DFT results

[r²SCAN] K2Pb2Ge2O7 (space group P-3): magnetic moment = 0.00 Bohr magnetons per atom
[HSE] tetragonal Y3Si6N11 (space group P4bm): theoretical smallest direct gap = 4.38 eV, theoretical band gap including spin-orbit coupling = 4.34 eV, ρ = 4.13 g/cm3, formation energy with respect to competing phases = -47 meV per atom
[r2SCAN+rVV10 shifted to the HSE06 gap] orthorhombic TlLa2AgS4 (space group Cmcm): na(589 nm) = 2.75, index of refraction along b at a wavelength of 589 nm = 2.70, index of refraction along c at a wavelength of 589 nm = 2.70
[HSE] C4H16As2N2O8 (space group P21/c): theoretical VBM–CBM gap = 6.43 eV
[r²SCAN] Heusler Pd2HfAl (111) (space group Fm-3m), Al-terminated, with Pd beneath: E_vac − EF = 4.30 eV
[r2SCAN+rVV10] orthorhombic Eu3TaAs3O (space group Pnma): bulk resistivity times mean free path along the axis where the product is largest = 564 ×10⁻¹⁶ Ω m², transport spin polarization Pt = 100 %
[r²SCAN] tetragonal PrMo2Si2C (space group P4/mmm): number of electrons in occupied 5d states per Pr atom = 2.2, band center ε_5d − EF of occupied Pr states = -3.19 eV, number of electrons in occupied 4d states per Mo atom = 5.3, band center ε_4d − EF of occupied Mo states = -3.05 eV, number of electrons in occupied 3p states per Si atom = 2.7, band center ε_3p − EF of occupied Si states = -3.51 eV
[r²SCAN] tetragonal Ti2Ni2Sn (space group P42/mnm): 3d-projected local density of states at the Fermi level per eV per titanium atom = 0.71, 3d-projected local density of states at the Fermi level per eV per nickel atom = 0.24, 5s-projected local density of states at the Fermi level per eV per tin atom = 0.011, 5p-projected local density of states at the Fermi level per eV per tin atom = 0.13
[Ziman's formula (on r2SCAN's electron-phonon coupling, with PBEsol's spin-orbit correction)] rhombohedral HfZr2B6 (space group R-3m), spin-orbit: if heavy: r2SCAN phonon-limited temperature coefficient of resistivity α at room temperature with any correction for spin-orbit coupling = 0.512 % per K
[r2SCAN+D3(BJ)] 4Hc-TaSe2, Ti_Ta (site 1 of 2), site fraction 1/16 (remark: doubtful: the cells may differ in a second way, such as a distortion that only some of them made, so their differences needn't come from the stated change): energy of substitution = -0.79 eV
[r2SCAN+rVV10] triclinic AuTa2F12 (space group P-1): F_vib(50 K) = 52 meV per atom, F_vib(100 K) = 48 meV per atom, F_vib(200 K) = 32 meV per atom, F_vib(298 K) = 6 meV per atom, F_vib(600 K) = -109 meV per atom, F_vib(1000 K) = -319 meV per atom
[r2SCAN + SOC] orthorhombic Rb2LiPO4 (space group Cmc21), mobile electrons: 300 K Seebeck coefficient when doped to 1e+18 carriers per cubic centimeter = -395 uV/K, 300 K Seebeck coefficient when doped to 1e+19 carriers per cubic centimeter = -205 uV/K, 300 K Seebeck coefficient when doped to 1e+20 carriers per cubic centimeter = -64 uV/K
[HSE] Ta5W4Zn, slab model of the (101) surface, ~13 Å thick ({510} of the parent cubic lattice), outermost Ta replaced by Hf: theoretical VBM–CBM gap = 0.00 eV
[r²SCAN] WN2H (space group P3m1): width of the transparency window above the lowest plasmon = 0.60 eV, width of the spectral range with hyperbolic behavior = 0.82 eV, CIELAB chroma C*ab = 6, L* = 66, a* (+ red, − green) = -1, b* value = 6
[r²SCAN] monoclinic Tm2OS2 (space group P21/c), at a temperature of 300 K: a-axis lattice thermal conductivity = 3.4 W/m·K, κL along b = 4.3 W/m·K, κL,c = 3.8 W/m·K
[SG4] orthorhombic ScRhNiIn (space group Imm2): electronic density of states near the Fermi level (within about 0.4 eV) = 0.646 states/eV per atom
[r2SCAN+rVV10] monoclinic Ac2MgNpS6 (space group P21/c): theoretical VBM–CBM gap = 1.42 eV
[PBEsol+DMFT] tetragonal Ba2CoAuN (space group P4/mmm), (001) biaxial strain, ε = -0.5%: largest lasting magnetic moment of any d shell in the paramagnetic regime = 1.114 μB, max. instantaneous d moment = 1.811 μB, quasiparticle mass enhancement = 2.874
[r²SCAN] Cu2NiTe2 (space group P21/m): formation energy from the elements = -0.09 eV per atom
[PBEsol+DMFT] tetragonal Ti4MnAu3 (space group P4/mmm), lattice parameters set to Ti4MnCu3 values: largest lasting magnetic moment of any d shell in the paramagnetic regime = 0.440 μB, max. instantaneous d moment = 1.766 μB, quasiparticle mass enhancement = 1.304
[SevenNet-0 (machine-learned potential)] rhombohedral MnFe4Co2 (space group R3m): formation energy from the elements = 0.04 eV per atom
[r2SCAN with HSE06 band edges] tetragonal GeO2, S_O (remark: further charges may be stable): E(0/+) - E_VBM = 1.53 eV, E_CBM - E(0/+) = 2.21 eV
[r2SCAN+U] FeSn(PO4)2 (space group P21/m), (10-1) surface, ending in 2 O over SnO: energy separation of unfilled surface states below the conduction-band bottom = 0.82 eV, azimuthally averaged tensile surface stress = 0.2 N/m
[DD-RSH-CAM] B-Nb2O5 (space group C2/c), v_O, site (0.11, 0.45, 0.97), multiplicity 8, Wyckoff letter f (remark: further charges may be stable): E(+/2+) - E_VBM = 3.91 eV, E_CBM - E(+/2+) = 0.99 eV